Computed values

At the DFT-PBEsol level, Ag3NbS4 (#215) shows a volume of the unit cell of 208.3 Å³ and a number of atoms in the cell of 8.
At the DFT-r2SCAN level, NdRhSe3 (#11) shows a unit cell volume of 225.7 Å³, a number of formula units Z of 2 and a volume per atom of 22.57 Å³.
According to DFT-r2SCAN, B2BeN2 (#194) has a unit cell volume (10 atoms) of 70.60 Å³ and a volume per atom of 7.060 Å³.
At the DFT-r2SCAN level, TmAg2AsSe4 (P2) shows a unit cell volume (Z = 1) of 191.3 Å³ and a volume per atom of 23.91 Å³.
At the DFT-r2SCAN level, NdZn2Al2 (I4/mmm) shows a unit cell volume (10 atoms) of 189.8 Å³.
At the MACE-MPA-0 (machine-learned potential) level, CaInPdPt (#216) shows a cell volume V of 309.7 Å³ and a number of atoms in the cell of 16.
At the r²SCAN+rVV10 level, K7O2Cl3 (I4/mmm) shows a unit-cell volume (Z = 2) of 662.4 Å³.
At the Stillinger-Weber (force field) level, Cd3S4Zn (#215) shows a unit cell volume of 188.3 Å³ and a number of formula units Z of 1.
According to r²SCAN+D4, IIrTe2 (#29) has a unit cell volume (Z = 4) of 443.8 Å³.
According to rVV10+SOC, Pb4SSe3 (#221) has a unit-cell volume (8 atoms) of 236.1 Å³ and a volume per atom of 29.52 Å³.
According to DFT-r2SCAN, Sc6As3Te2Se (C2/m) has a conventional cell volume (Z = 2) of 531.8 Å³.
According to DFT-r2SCAN, AlPd2Sr (#59) has a unit cell volume of 176.7 Å³ and a number of formula units Z of 2.
At the SCAN+rVV10 level, HfS6TiZr (#146) shows a cell volume V (hexagonal axes) of 579.8 Å³ and a number of formula units Z of 3.
According to DFT-r2SCAN, GdMgCu4 (F-43m) has a cell volume V of 372.0 Å³ and a number of formula units Z of 4.
At the DFT-PBEsol level, Ca6NiSb2 (#189) shows a volume of the conventional unit cell of 257.3 Å³, a number of atoms in the cell of 9 and a volume per atom of 28.59 Å³.
At the DFT-HSE06 level, Ir8Re (#139) shows a volume of the unit cell of 252.4 Å³ and a number of formula units Z of 2.
According to DFT-PBEsol, AlF6KSn (#1) has a volume of the conventional unit cell (9 atoms) of 132.2 Å³.
According to DFT-PBEsol, BaBiHgK (#216) has a unit cell volume (Z = 4) of 564.8 Å³.
According to DFT-r2SCAN, NbOTiZr2 (#123) has a cell volume of 83.90 Å³ and a number of atoms in the cell of 5.
According to DFT (LDA), Sr2HfRuO6 (P4/mbm) has a unit-cell volume (Z = 2) of 244.6 Å³.
According to MACE-MPA-0 (machine-learned potential), HfO8Sn3 (#166) has a unit cell volume (hexagonal axes, Z = 3) of 395.7 Å³.
At the DFT-r2SCAN level, cubic tricobalt tetraoxide shows a volume of the conventional unit cell of 520.8 Å³ and a number of formula units Z of 8.
At the HSEsol level, Cd3PbTe12Zn8 (#1) shows a unit cell volume of 735.4 Å³, a number of atoms in the cell of 24 and a volume per atom of 30.64 Å³.
According to PBE+D3(BJ), S3SeSn2 (#6) has a conventional cell volume of 281.0 Å³, a number of atoms in the cell of 12 and a volume per atom of 23.41 Å³.